First-principles data

At the an optimally tuned hybrid (PBE-based) level, lithium metavanadate (R3c) shows a calculated direct–fundamental bandgap difference (optimally tuned hybrid functional) of 0.30 eV, a tuned short-range Hartree–Fock exchange fraction of 18.7 % and a mean-square spread of the Wannier orbital chosen for optimal tuning of 1.10 Å².